We ran r2SCAN on VNi9Si2 (space group P4/mmm) and found that its V 3d projected DOS at the Fermi level (states/eV per V atom) is 1.05, its Ni 3d projected DOS at the Fermi level (states/eV per Ni atom) is 0.33 and its Si 3p projected DOS at the Fermi level (states/eV per Si atom) is 0.24.
We ran r2SCAN on YMoGe (space group Pnma) and found that its ρλ product along the least favorable axis is 36.6 ×10⁻¹⁶ Ω m².
We ran r2SCAN on Tm4Mn4Sn7 (space group I4/mmm) and found that its Tm 5d projected DOS at the Fermi level (states/eV per Tm atom) is 0.39, its Mn 3d projected DOS at the Fermi level (states/eV per Mn atom) is 0.36, its Sn 5s projected DOS at the Fermi level (states/eV per Sn atom) is 0.029 and its Sn 5p projected DOS at the Fermi level (states/eV per Sn atom) is 0.16.
When Fm-3m Rb2PbCl6(110) on F-43m InP(110) is calculated with r2SCAN+rVV10 with HSE06 band edges, the Ev(Rb2PbCl6) - Ev(InP) is -2.11 eV and the Ec(Rb2PbCl6) - Ec(InP) is -1.21 eV.
We ran r2SCAN+rVV10 with HSE06 band edges on a copper interstitial (Cu_i) in indium tribromide (space group R-3) (in the growth that favours it most) (remark: further charges may be stable) and found that its formation energy at the VBM for charge state +3 is -2.20 eV, its formation energy at the VBM for charge state +2 is -2.60 eV, its formation energy at the VBM for charge state +1 is -1.69 eV and its formation energy at the VBM for charge state -1 is 5.24 eV.
When CsYMgSe3 (space group Cmcm) is calculated with r2SCAN+rVV10, the conduction-band effective mass is 0.70 m0.
When a tellurium interstitial (Te_i) in Bi2TeO6 (space group P2_1/c) is calculated with r2SCAN with HSE06 band edges (remark: further charges may be stable), the ZPL energy for hole capture by the +3 charge state is 2.58 eV, the relaxation energy E_rel (hole capture, initial charge +3) is 1.10 eV, the ⟨ħω⟩ (h⁺ capture, initial q = +3) is 34 meV, the crossing-point barrier for nonradiative multiphonon hole capture by the center in charge state +3 is 0.50 eV, the Eem (radiative h⁺ capture, initial charge +3) is 1.48 eV and the emission linewidth at 300 K for hole capture by the +3 charge state is 0.60 eV.
When Cu7Ag (space group P-6m2) (+1.5% biaxial strain in the (10-10) plane) is calculated with PBEsol+D3(BJ), the mean density of states in a window of roughly ±0.2 eV centred on EF is 0.346 states/eV per atom.